{"formula": "ordered Al2Hf0.5Zr0.5O5", "sg": "#38", "xc": "r²SCAN", "volumetric mass density [g/cm3]": 5.048, "mean distance to the closest neighbouring atom [Å]": 1.879, "a [Å]": 10.23, "b [Å]": 3.633, "cell parameter along the c axis [Å]": 9.521, "average bond length from Zr to its 6 closest atoms [Å]": 2.097}
{"formula": "HgPt2I6 (mercury platinum iodide)", "sg": "#2", "xc": "r2SCAN+rVV10", "volumetric mass density [g/cm3]": 7.12, "energy above the convex hull of competing phases [meV atom⁻¹]": 63, "cohesion energy [eV per atom]": 2.57}
{"formula": "Ga5Te6Cl3", "sg": "#6", "xc": "r2SCAN+rVV10", "volumetric mass density [g/cm3]": 4.39, "energy above the convex hull of competing phases [meV atom⁻¹]": 29, "cohesion energy [eV per atom]": 3.11}
{"formula": "maricite NaMnPO4", "xc": "r2SCAN+U", "volumetric mass density [g/cm3]": 3.59, "energy above the convex hull of competing phases [meV atom⁻¹]": 9, "expt.": "density = 3.41 g/cm³ (natrophilite, natural mineral)"}
{"formula": "KBF4", "sg": "#160", "xc": "r²SCAN", "volumetric mass density [g/cm3]": 2.50, "expt.": "KBF4 (orthorhombic, Pnma): density = 2.505 g/cm³"}
{"formula": "VCl3", "sg": "Fddd", "xc": "r2SCAN+rVV10", "volumetric mass density [g/cm3]": 2.88, "cohesion energy [eV per atom]": 3.91, "expt.": "VCl3 (R-3): density = 2.82 g/cm³ (293 K, pyknometry), cohesive energy = 3.76 eV per atom (heats of formation)"}
{"formula": "Fe2SnS4 (iron tin sulfide)", "sg": "#79", "xc": "r²SCAN", "volumetric mass density [g/cm3]": 3.75, "energy above the convex hull of competing phases [meV atom⁻¹]": 56, "cohesion energy [eV per atom]": 3.96, "expt.": "Fe2SnS4 (tetragonal): density = 4.32 g/cm³ (calculated from lattice parameters)"}
{"formula": "CrCoB2", "sg": "Pmmn", "xc": "GGA-PBE", "volumetric mass density [g/cm3]": 6.82, "energy above the convex hull of competing phases [meV atom⁻¹]": 13, "cohesion energy [eV per atom]": 5.86, "total density of states (TDOS) at EF [per eV per atom]": 0.46}